Calculated properties

B2O6SrV (No. 2) | r2SCAN+U | formation energy per atom -2.82 eV/atom